Simulation summary

* Cu6AgIr in #123: PBEsol lowest optical phonon at the zone centre (negative if imaginary) 100.4 cm⁻¹, resistivity from phonons at 300 K (in the basal plane) 7.433 μΩ cm, resistivity from phonons at 300 K (along c) 7.260 μΩ cm, electron-phonon coupling constant λ 0.156, electrons' mean free path at 300 K 16.48 nm
* TiCo2Ni in P4/mmm: r2SCAN volume 11.6 Å³ per atom
* AlZnEr in #194: r2SCAN field gradient Vzz (Zn) 5.69 ×10²¹ V/m², field gradient's asymmetry (Zn) 0.00, quadrupole coupling size (Zn) 16.8 MHz, highest NQR line (Zn) 5.04 MHz, field gradient Vzz (Al) 2.36 ×10²¹ V/m², field gradient's asymmetry (Al) 0.00
* zinc telluride (ZnTe) in #181: r²SCAN+rVV10 and r²SCAN strongest infrared line 178 cm-1, strongest infrared line's intensity 204 km/mol, total infrared intensity 390 km/mol, highest polar longitudinal frequency 206 cm-1 [lab value: ZnTe (zincblende, F-43m): zone-centre LO phonon 208 cm⁻¹]